HSE06 gives AlB2-type VB2 (P6/mmm) a unit cell volume (3 atoms) of 22.85 Å³.
HSE12s predicts that FeCoPt4Ni4 (P4mm) has a unit cell volume (10 atoms) of 136.8 Å³ and a volume per atom of 13.69 Å³.
r2SCAN gives InAl3O6 (Cm) a volume of the conventional unit cell of 210.8 Å³, a number of atoms in the cell of 20 and a volume per atom of 10.54 Å³.
PET-MAD-S 1.6 (machine-learned potential) predicts that CsAuC2 (P42/mmc) has a unit-cell volume (Z = 2) of 238.0 Å³.
r2SCAN gives Y2Co17 (R-3m) a cell volume (hexagonal axes) of 715.9 Å³ and a number of atoms in the cell of 57.
MACE-MPA-0 (machine-learned potential) gives BeCu4S5 (R3m) a volume of the conventional unit cell (hexagonal axes) of 518.4 Å³ and a number of atoms in the cell of 30.
HSE06 predicts that GeSi9 (I-4m2) has a volume of the conventional unit cell of 407.4 Å³ and a number of formula units Z of 2.
MACE-MPA-0+D3(BJ) (machine-learned potential) predicts that HgMg3S2Te2 (P1) has a cell volume (8 atoms) of 225.0 Å³.
MS-PBEl gives ZrFeRhGa (F-43m) a unit-cell volume of 234.3 Å³ and a number of atoms in the cell of 16.
MACE-MPA-0 (machine-learned potential) predicts that Ba4Sr6PdAu (Pmmm) has a cell volume of 609.1 Å³ and a number of atoms in the cell of 12.
PET-OMat-S (machine-learned potential) predicts that ZrN (P63/mmc) has a cell volume V of 48.60 Å³, a number of formula units Z of 2 and a volume per atom of 12.15 Å³.
non-SCC DFTB (tight binding) gives SiO2 (C2) a unit cell volume of 388.9 Å³ and a number of formula units Z of 8.
HSE06 gives CdHg3Se3Te (Cm) a unit cell volume of 493.1 Å³ and a number of atoms in the cell of 16.
optB86b-vdW predicts that NaLi3Bi2 (P-3m1) has a unit cell volume of 301.3 Å³ and a number of formula units Z of 2.
r2SCAN+U gives NiFeCrO4 (P21) a unit cell volume of 294.3 Å³ and a number of formula units Z of 4.
PBEsol predicts that ε-Ti2N has a unit cell volume (6 atoms) of 72.19 Å³.
PBEsol gives TiMoCN (R3m) a conventional cell volume (hexagonal axes) of 117.7 Å³ and a number of atoms in the cell of 12.
SCAN gives Ba4N2BrI (R-3m) a unit cell volume (hexagonal axes, 24 atoms) of 730.7 Å³.
PBEsol gives La2Y3LuO9 (P3m1) a cell volume (Z = 1) of 210.5 Å³.
PBE gives Sc3Sb (Pm-3m) a cell volume of 90.96 Å³ and a number of formula units Z of 1.
LDA gives Mg3ZnS2Se2 (C2) a conventional cell volume (16 atoms) of 369.3 Å³.
r2SCAN+U predicts that CrTaO4 (P21/c) has a volume of the unit cell of 131.3 Å³ and a number of formula units Z of 2.
r2SCAN+rVV10 gives Heusler Cu2ZrIn a volume of the conventional unit cell (16 atoms) of 257.4 Å³ and a volume per atom of 16.09 Å³.
r2SCAN gives Mg2VN3 (Cc) a volume of the conventional unit cell of 272.4 Å³ and a number of atoms in the cell of 24.